r2SCAN+rVV10 gives OsBr3Cl2 in P-1 a net magnetic moment μ of 0.00 μB per atom.
DFT-r2SCAN gives CuZn2MnS4 in I-42m a net magnetic moment μ of 0.50 μB per atom.
DFT-PBEsol gives TmBi2O4Br in P4/mmm (-0.75% biaxial strain in the (001) plane) a net magnetic moment μ of 0.25 μB per atom.
DFT-r2SCAN gives Pt2Ge5 in C2/c a net magnetic moment μ of 0.00 μB per atom.